First-principles data

## tetragonal FePt6Ta [P4/mmm]
r²SCAN results
density ρ: 19.27 g/cc
E_compound − E_competing phases: -17 meV/atom
E_coh: 6.36 eV atom⁻¹
DOS at the Fermi level: 0.52 per eV per atom

## orthorhombic BaNi2P8 [Imm2]
r²SCAN results
density ρ: 3.85 g/cc
E_compound − E_competing phases: 167 meV/atom
E_coh: 3.88 eV atom⁻¹
DOS at the Fermi level: 0.18 per eV per atom

## TiSe2 [Fd-3m]
r²SCAN results
density ρ: 5.046 g/cc
average nearest-neighbor distance ⟨dNN⟩: 2.561 Å
cell length a: 10.27 Å
average distance between Se and its 3 nearest neighbours: 2.561 Å
experimental value: TiSe2 (hexagonal, P-3m1): density 5.26 g/cm³

## orthorhombic Al2ReW2 [Cmmm]
r²SCAN results
density ρ: 13.46 g/cc
E_compound − E_competing phases: 79 meV/atom
E_coh: 6.29 eV atom⁻¹
DOS at the Fermi level: 0.46 per eV per atom

## rhombohedral CdGa4SSb4 [R3m]
rev-vdW-DF2 results
density ρ: 5.26 g/cc
E_compound − E_competing phases: 8 meV/atom

## rhombohedral Fe3O24P6V [R3]
r2SCAN+U results
density ρ: 2.95 g/cc

## CaZr5O11 [Cmcm]
r²SCAN results
density ρ: 4.52 g/cc
E_compound − E_competing phases: 81 meV/atom
E_coh: 7.25 eV atom⁻¹

## amorphous In72Zn17Al11 oxide
r2SCAN+rVV10 results
remark: a learned potential made the glass
density ρ: 6.35 g/cc